Computed values

At the DFT (r2SCAN) level, In3Sn (space group I4/mmm) (remark: doubtful: the cell and its end members may not have kept one structure) shows a mixing energy relative to In and Sn in the I4/mmm structure of 3.945 meV atom⁻¹.